{"compound": "NiMn(PO4)2", "space_group": "P21/m", "method": "r2SCAN+U shifted to the HSE06 gap", "long-wavelength index of refraction": 2.11, "ε_inf": 4.44, "n(589 nm)": 2.55, "long-wavelength birefringence": 0.028, "optical anisotropy Δn (589 nm)": 0.384, "energy at which direct absorption first reaches 1 per micrometre [eV]": 2.09}
{"compound": "Ta3Au2N2", "space_group": "P63/mmc", "method": "r²SCAN", "cohesive energy [eV per atom]": 6.39, "D(EF) [per eV per atom]": 0.639}
{"compound": "Cd1 Cl6 Na2 Sn1", "space_group": "R3", "method": "PBEsol", "formation enthalpy [eV per atom]": -1.4}
{"compound": "Ge1 Ni1 O1 S1", "space_group": "P4/nmm", "method": "HSE06", "computed energy band gap [eV]": 0.0}
{"compound": "Ac1 Nb1 O6 Sr2", "space_group": "P2_1/c", "method": "r²SCAN", "mean atomic volume [Å3/atom]": 16}
{"compound": "Al2 Ni3 Rh3", "space_group": "Pmmm", "method": "LDA", "mean atomic volume [Å3/atom]": 12}
{"compound": "Ag1 Ni1 Y2", "space_group": "Amm2", "method": "r²SCAN", "reflectance (λ = 450 nm) [%]": 51, "reflectance (λ = 550 nm) [%]": 59, "reflectance (λ = 633 nm) [%]": 57, "reflectance (λ = 650 nm) [%]": 57}
{"compound": "Ir1 Mg1 O6 Sr2", "space_group": "I4/m", "method": "r²SCAN", "elastic constant C11 [GPa]": 224, "elastic constant C12 [GPa]": 85.8, "elastic constant C13 [GPa]": 109, "elastic constant C33 [GPa]": 222, "elastic constant C44 [GPa]": 38.8, "elastic constant C66 [GPa]": 81.1}
{"compound": "Mn5Sb4", "space_group": "P-6m2", "method": "r²SCAN", "net magnetic moment μ [Bohr magnetons per atom]": 2.0}
{"compound": "B2 Cu2 S3 Se1", "space_group": "C2", "system": "vacant S site, 4c site (0.25, 0.77, 0.31), most favorable growth conditions for this defect", "method": "r2SCAN with HSE06 band edges", "remark": "further charges may be stable", "formation energy at the VBM for charge state +2 [eV]": 1.43, "formation energy at the VBM for charge state +1 [eV]": 2.37, "formation energy at the VBM for charge state 0 [eV]": 2.34, "formation energy at the VBM for charge state -1 [eV]": 3.93, "formation energy at the VBM for charge state -2 [eV]": 5.87}
{"compound": "CuMnSnS4", "space_group": "Imma", "method": "r²SCAN", "Fermi-level DOS projected onto Cu 3d orbitals (per eV per Cu atom)": 0.22, "Fermi-level DOS projected onto Mn 3d orbitals (per eV per Mn atom)": 0.49, "Fermi-level DOS projected onto Sn 5s orbitals (per eV per Sn atom)": 0.020, "Fermi-level DOS projected onto Sn 5p orbitals (per eV per Sn atom)": 0.019, "Fermi-level DOS projected onto S 3p orbitals (per eV per S atom)": 0.29}
{"compound": "Ga1 Pt1 V6", "space_group": "Pm-3", "method": "r²SCAN", "L*": 84, "color coordinate a*": 0.00, "b* (CIELAB color)": 3, "C* (CIELAB color)": 3}
{"compound": "Lu1 O3 Y1", "space_group": "Pnma", "system": "biaxial ε∥ = +3%, (001) plane", "method": "r²SCAN", "lowest zone-center optical phonon frequency (negative if imaginary) [cm-1]": 51.02, "average high-frequency dielectric constant": 4.121, "direction-averaged n(0)": 2.030}
{"compound": "F3 Rb1 V1", "space_group": "Pm-3m", "method": "r2SCAN+U", "formation enthalpy [eV per atom]": -3.1}
{"compound": "Cu(111) (Fm-3m) deposited on MgO2H2(0001) (P-3m1)", "method": "r2SCAN+rVV10", "shortest interatomic distance across the interface [Å]": 2.20, "interfacial dipole shift [eV]": 1.15}
{"compound": "Al1 Lu3 O6", "space_group": "Cmc2_1", "system": "interstitial H atom", "method": "r2SCAN with HSE06 band edges", "charge-state transition level (+1/−1) referenced to the VBM [eV]": 3.31, "charge-state transition level (+1/−1) under the CBM [eV]": 2.48}
{"compound": "At4 La4 O1 Se3", "space_group": "Cm", "method": "rVV10", "lowest zone-center optical phonon frequency (negative if imaginary) [cm-1]": -83.62}
{"compound": "Fe(100) (Im-3m) deposited on SrSnO3(010) (Pnma)", "method": "r2SCAN+rVV10", "remark": "this method failed a lab check: work of separation", "work of separation [J m-2]": 2.46}
{"compound": "Al2 Fe1 Ni1", "space_group": "P4/mmm", "method": "r²SCAN", "principal EFG component Vzz at the Fe site [×10²¹ V/m²]": -1.70, "Fe quadrupolar asymmetry parameter ηQ": 0.00, "principal EFG component Vzz at the Ni site [×10²¹ V/m²]": 1.70, "Ni quadrupolar asymmetry parameter ηQ": 0.00, "unsigned quadrupole coupling constant (QCC) of Ni [MHz]": 6.67, "highest Ni NQR frequency [MHz]": 3.34}
{"compound": "Y2C3N6", "space_group": "R-3c", "system": "+2.4% biaxial strain in the (0001) plane", "method": "PET-OMat-S (machine-learned potential)", "strain energy [meV/atom]": 5.282, "average in-plane normal stress (+ tensile, − compressive) [GPa]": 2.112}
{"compound": "Hg1 Mg3 S4", "space_group": "P-43m", "system": "electrons", "method": "r2SCAN with spin–orbit coupling", "maximum S²σ/τ at 600 K for abs(S) ≥ 100 μV/K [×10¹⁰ W/(m K² s)]": 5.4, "maximum S²σ/τ at 900 K for abs(S) ≥ 100 μV/K [×10¹⁰ W/(m K² s)]": 10}
{"compound": "Ba2 Cu2 F11 Fe1", "space_group": "P3_2", "method": "HSE06", "computed minimum direct energy gap [eV]": 4.84}
{"compound": "Sr8BiSb3I4", "space_group": "R-3m", "method": "r2SCAN+rVV10", "ΔE_hull [meV/atom]": 11, "cohesive energy [eV per atom]": 3.57, "ρ [g/cc]": 4.68, "DFT+SOC formation energy [eV per atom]": -1.539}
{"compound": "Mg1 Mo1 O4 Sc1", "space_group": "Imma", "method": "r2SCAN+U", "largest phonon frequency in the Brillouin zone [cm-1]": 683, "maximum ωLO(Γ) [cm-1]": 683, "average phonon frequency ⟨ω⟩ [cm-1]": 374, "Debye temperature from the first moment of the phonon density of states [K]": 718, "width of the largest phonon bandgap [cm-1]": 28, "zero-point energy [meV/atom]": 69.6}